{"compound": "Hf4SnC3", "space_group": "P63/mmc, no. 194", "method": "PET-OMAD-S (machine-learned potential)", "E_form [eV atom⁻¹]": -0.95}